Fe1 Sc6 Te2 (space group P-62m)
functional: r²SCAN
unit cell volume: 195.4 Å³
number of formula units Z: 1

MoNi4P (space group P21/m)
functional: r²SCAN
unit cell volume (Z = 12): 815.0 Å³
volume per atom: 11.32 Å³

CaLaMgTaO6 (space group Pc)
functional: r²SCAN
unit cell volume: 246.6 Å³
number of formula units Z: 2

Li3 O4 Sb1 (space group P2/c)
functional: r2SCAN+rVV10
unit cell volume (16 atoms): 149.0 Å³

Cu1 Mo1 Nb2 (space group P4/mmm)
functional: r²SCAN
unit cell volume (4 atoms): 63.50 Å³

Li3SbSSe3 (space group R3m)
functional: GGA-PBEsol
unit cell volume (hexagonal axes, 24 atoms): 728.8 Å³

Sc2WO6 (space group P42/mnm)
functional: r²SCAN
unit cell volume (18 atoms): 211.0 Å³

ZnAl2SiN4 (space group I-42m)
functional: r2SCAN-L
unit cell volume: 165.3 Å³
number of formula units Z: 2

F6 Pb1 Sn2 (space group P1)
functional: r2SCAN+rVV10
unit cell volume (Z = 1): 154.8 Å³

ordered PtS₀.₅Te₁.₅ (space group C2/m)
functional: rVV10
unit cell volume (24 atoms): 640.8 Å³

hcp Ru
functional: r²SCAN
unit cell volume: 27.09 Å³
number of atoms in the cell: 2

Co1 Fe4 Ni2 Pt1 (space group P4mm)
functional: PET-OMat-S (machine-learned potential)
unit cell volume (Z = 1): 97.28 Å³
volume per atom: 12.16 Å³

As2 Cs3 Na6 O12 Sb1 (space group I222)
functional: GGA-PBEsol
unit cell volume (48 atoms): 826.4 Å³

Si3GeSn2 (space group Cm)
functional: GGA-PBEsol
unit cell volume (Z = 2): 295.2 Å³

Mo1 Si8 Ta1 W2 (space group Pmmm)
functional: GGA-PBEsol
unit cell volume: 162.9 Å³
number of atoms in the cell: 12
volume per atom: 13.58 Å³

Sr2CoAuIn4 (space group Amm2)
functional: r²SCAN
unit cell volume (Z = 2): 396.7 Å³

TaNb3S8 (space group P-6m2)
functional: PBE+D3(BJ)
unit cell volume: 225.4 Å³
number of atoms in the cell: 12

Se8 V5 (space group C2/m)
functional: revTPSS
unit cell volume: 485.7 Å³
number of atoms in the cell: 26

Al1 C1 Y1 (space group Cmcm)
functional: r²SCAN
unit cell volume (Z = 4): 196.6 Å³
volume per atom: 16.38 Å³

rock-salt YN
functional: r²SCAN
unit cell volume: 117.4 Å³
number of formula units Z: 4

o-P₂O₅ (space group Fdd2)
functional: GGA-PBE
unit cell volume: 769.4 Å³
number of formula units Z: 8
volume per atom: 13.74 Å³

Au1 Ge2 Sb1 Te5 (space group P3m1)
functional: GGA-PBE
unit cell volume: 251.4 Å³
number of atoms in the cell: 9

Zr2GeC MAX phase (space group P63/mmc)
functional: GGA-PBEsol
unit cell volume: 129.0 Å³
number of atoms in the cell: 8

GaP (space group P-6m2)
functional: PW91
unit cell volume (Z = 1): 36.27 Å³